{"compound": "CuRuCoTa", "space_group": "Pmmm, no. 47", "method": "r2SCAN meta-GGA", "remark": "metallic, and in good metals electrons carry most of the heat", "ratio of bulk to shear moduli (K/G)": 2.20, "v_l [km/s]": 5.37, "transverse acoustic velocity [km/s]": 2.85, "average speed of sound [km/s]": 3.19, "T_Debye [K]": 401, "κ_L,min [W/m·K]": 1.1}
{"compound": "PtCs2BrCl5", "space_group": "I4mm, no. 107", "method": "r2SCAN+rVV10", "ratio of bulk to shear moduli (K/G)": 1.75, "v_l [km/s]": 2.50, "transverse acoustic velocity [km/s]": 1.43, "average speed of sound [km/s]": 1.58, "T_Debye [K]": 152, "κ_L,min [W/m·K]": 0.31}
{"compound": "VO2F", "space_group": "Cc", "method": "r2SCAN meta-GGA", "ratio of bulk to shear moduli (K/G)": 0.69, "v_l [km/s]": 4.97, "transverse acoustic velocity [km/s]": 3.50, "average speed of sound [km/s]": 3.80, "T_Debye [K]": 491, "κ_L,min [W/m·K]": 1.3}
{"compound": "NaH5P2O8", "space_group": "P21/c, no. 14", "method": "r2SCAN meta-GGA", "ratio of bulk to shear moduli (K/G)": 2.63, "v_l [km/s]": 4.63, "transverse acoustic velocity [km/s]": 2.33, "average speed of sound [km/s]": 2.61, "T_Debye [K]": 352, "κ_L,min [W/m·K]": 1.1}
{"compound": "Sn2Ag2Ba", "space_group": "I4/mmm, no. 139", "method": "r2SCAN meta-GGA", "remark": "metallic, and in good metals electrons carry most of the heat", "ratio of bulk to shear moduli (K/G)": 3.15, "v_l [km/s]": 3.19, "transverse acoustic velocity [km/s]": 1.51, "average speed of sound [km/s]": 1.70, "T_Debye [K]": 168, "κ_L,min [W/m·K]": 0.38}
{"compound": "Pd3Ba2P3", "space_group": "Immm, no. 71", "method": "r2SCAN meta-GGA", "remark": "metallic, and in good metals electrons carry most of the heat", "ratio of bulk to shear moduli (K/G)": 2.19, "v_l [km/s]": 4.54, "transverse acoustic velocity [km/s]": 2.42, "average speed of sound [km/s]": 2.70, "T_Debye [K]": 293, "κ_L,min [W/m·K]": 0.69}
{"compound": "Pt2GeSi", "space_group": "P21/m", "method": "r2SCAN meta-GGA", "remark": "metallic, and in good metals electrons carry most of the heat", "ratio of bulk to shear moduli (K/G)": 2.49, "v_l [km/s]": 4.48, "transverse acoustic velocity [km/s]": 2.29, "average speed of sound [km/s]": 2.57, "T_Debye [K]": 305, "κ_L,min [W/m·K]": 0.80}
{"compound": "La8As3Se5", "space_group": "R-3m, no. 166", "method": "r2SCAN+rVV10", "remark": "metallic, and in good metals electrons carry most of the heat", "ratio of bulk to shear moduli (K/G)": 1.80, "v_l [km/s]": 4.52, "transverse acoustic velocity [km/s]": 2.55, "average speed of sound [km/s]": 2.84, "T_Debye [K]": 276, "κ_L,min [W/m·K]": 0.57}
{"compound": "ZrCr2Te4", "space_group": "C2/m, no. 12", "method": "r2SCAN+rVV10", "remark": "metallic, and in good metals electrons carry most of the heat", "ratio of bulk to shear moduli (K/G)": 1.71, "v_l [km/s]": 3.95, "transverse acoustic velocity [km/s]": 2.26, "average speed of sound [km/s]": 2.51, "T_Debye [K]": 252, "κ_L,min [W/m·K]": 0.53}
{"compound": "PdRuLa2", "space_group": "Amm2, no. 38", "method": "r2SCAN meta-GGA", "remark": "metallic, and in good metals electrons carry most of the heat", "ratio of bulk to shear moduli (K/G)": 3.74, "v_l [km/s]": 3.33, "transverse acoustic velocity [km/s]": 1.48, "average speed of sound [km/s]": 1.67, "T_Debye [K]": 172, "κ_L,min [W/m·K]": 0.42}
{"compound": "CaZn13", "space_group": "Fm-3c", "method": "r2SCAN meta-GGA", "remark": "metallic, and in good metals electrons carry most of the heat", "ratio of bulk to shear moduli (K/G)": 1.64, "v_l [km/s]": 4.82, "transverse acoustic velocity [km/s]": 2.80, "average speed of sound [km/s]": 3.10, "T_Debye [K]": 370, "κ_L,min [W/m·K]": 0.93}
{"compound": "La3RhIr2Sn3", "space_group": "P-62m", "method": "r2SCAN meta-GGA", "remark": "metallic, and in good metals electrons carry most of the heat", "ratio of bulk to shear moduli (K/G)": 2.76, "v_l [km/s]": 3.98, "transverse acoustic velocity [km/s]": 1.97, "average speed of sound [km/s]": 2.21, "T_Debye [K]": 231, "κ_L,min [W/m·K]": 0.54}